First-principles data

crystal & space group & system & measured & functional & remark & result \\
\hline
FeCu$_2$ & I4/mmm & - & - & r²SCAN & - & unscreened plasma energy of free electrons 7.31 eV; lowest plasmon 11.32 eV; plasmonic quality −ε1/ε2 at 633 nm 0.45; sunlight absorbed by an opaque piece 30 %; daylight through a 10 nm film 34 %; width of hyperbolic range 0.00 eV \\
In$_3$Al$_2$P$_3$As$_2$ & R3m & - & - & HSE06 & - & mean electron effective mass 0.10 electron masses \\
ordered Mg$_{0.2}$Hg$_{0.8}$Se & I$\bar{4}$m2 & - & - & r2SCAN+rVV10 & - & bulk over shear modulus 3.83; longitudinal sound speed 3.08 km/s; transverse sound speed 1.36 km/s; mean sound speed 1.53 km/s; Debye temperature 149 K; minimum lattice thermal conductivity 0.35 W/(m K) \\
ordered Cd$_{0.5}$Zn$_{0.5}$Se & P$\bar{4}$m2 & negative charge carriers (e⁻) & - & r2SCAN+SOC & - & Seebeck coefficient at 600 K (doping 1e+18 per cm³) -309 μV/K; Seebeck coefficient at 600 K (doping 1e+19 per cm³) -136 μV/K; Seebeck coefficient at 600 K (doping 1e+20 per cm³) -42 μV/K \\
Y2ScRuGa3Ge2 & Amm2 & - & - & r²SCAN & - & electrons per atom (filled shells, Ge 4p) 3.1; band centre from the Fermi level (filled shells, Ge 4p) -2.86 eV \\
Rb$_2$NiRhF$_6$ & I4/mmm & - & - & r2SCAN+U & - & net magnetic moment 0.00 μB per atom \\
Ti$_2$TaCu$_6$ & P6/mmm & - & - & r²SCAN & - & states at Fermi level with spin-orbit coupling 0.44 per eV per atom; cohesive energy with spin-orbit coupling 4.53 eV/atom \\
NaEuAsS4 & Ama2 & - & - & r²SCAN & - & net magnetic moment 0.00 μB per atom \\
(0001)-oriented RaCuAl$_4$Si$_2$ surface & R$\bar{3}$m & - & - & r²SCAN & - & work function 1.87 eV \\
TlI-type SnS & - & [010] axis strained uniaxially by -0.8% & unstrained SnS (orthorhombic): refractive index = 3.6 (single crystal, infrared, extrapolated to zero wavelength, excluding lattice and free-carrier parts, infrared reflection) & rev-vdW-DF2 & - & onset of strong absorption (10 per μm) 1.262 eV; reflectance at 589 nm 55.47 %; refractive index at 589 nm 5.261; extinction coefficient at 589 nm 2.838; refractive index at 193 nm 0.951; extinction coefficient at 193 nm 2.021 \\
InMo$_3$Se$_3$ & P6$_3$/m & negative charge carriers (e⁻) & - & HSE06+SOC & - & Seebeck coefficient at 300 K (doping 1e+18 per cm³) 8 μV/K; Seebeck coefficient at 300 K (doping 1e+19 per cm³) 4 μV/K; Seebeck coefficient at 300 K (doping 1e+20 per cm³) -30 μV/K; Seebeck coefficient at 300 K (doping 1e+21 per cm³) -17 μV/K \\
(10$\bar{1}$0)-oriented EuHgPb surface & P6$_3$mc & film 4.3 angstroms in thickness & - & PBEsol & - & surface energy 0.83 J/m² \\
FeAmTeO$_6$ & P$\bar{3}$1c & - & - & r2SCAN+U & - & energy above hull 0.0 meV/atom; density 7.35 g/cm³; formation energy with spin-orbit coupling -2.018 eV/atom \\
WVTe$_4$ & R3m & - & - & r²SCAN & doubtful: it includes the strain energy of another functional's geometry & formation energy -0.24 eV per atom \\
HfNi4Ag & F-43m & - & - & PBEsol & - & density of states within about 0.4 eV of the Fermi level 0.769 states/eV per atom \\
CaMn(PO$_4$)$_2$ & P$\bar{3}$ & - & - & r2SCAN+U shifted to the HSE06 gap & - & refractive index at long wavelengths 1.98; electronic permittivity 3.90; refractive index at 589 nm 2.07; birefringence at long wavelengths 0.062; birefringence at 589 nm 0.075; Abbe number 12 \\